| crystal | symmetry | case | functional | remark | workfunction [eV] |
|---|---|---|---|---|---|
| Ti6O | P-31m | (0001)-oriented surface, outermost layer O, subsurface 3 Ti | r²SCAN | - | 4.00 |
| Ti2Ge | P-62m | (10-10)-oriented surface, outermost layer Ti, subsurface Ge, Ti and Ti2Ge | r²SCAN | - | 3.97 |
| TlHf2C MAX phase | - | (10-10)-oriented surface, outermost layer Tl (out of Hf2Tl), subsurface 2 Hf (out of Hf2Tl) and 2 C | r²SCAN | - | 3.81 |
| Bi3Au2Na3 | Cmcm | (021)-oriented surface | r²SCAN | - | 3.07 |
| Pd4W | R-3m | (10-11)-oriented surface, 9.5 Å film | PBEsol | - | 4.84 |
| Ni2MgCa3 | C2/m | (201)-oriented surface, outermost layer Ca, subsurface Ca and Ni | r2SCAN+rVV10 | - | 2.75 |
| CoRuY2 | - | slab model of the (110) surface, about 7 Å thick | HSE06 | doubtful | 3.49 |
| Ga2Ir2La | P4/nmm | (100)-oriented surface, 8.5 Å film | r2SCAN+rVV10 | - | 4.03 |
| Mg2BaLi2Si2 | R-3m | (0001)-oriented surface, outermost layer a half layer of Ba, subsurface Si | r²SCAN | - | 1.42 |
| AlY5 | P4/mmm | (101)-oriented surface, outermost layer Y, subsurface Y and YAl | r²SCAN | - | 2.98 |
| Eu2BiS4 | Pnma | (101) surface, ending in S over Bi and Eu | r²SCAN | - | 4.69 |
| ZrSn3Se8 | - | sheet | PBEsol+SOC | - | 5.77 |
| MnCoCaGe2 | I-4m2 | (100)-oriented surface, 3.9 Å film | LDA | - | 3.95 |
| Bi5Ba3 | Fdd2 | (010)-oriented surface | r2SCAN+rVV10 | - | 3.18 |
| Zr6Pd7Ga16 | Fm-3m | (100) surface | r²SCAN | - | 4.37 |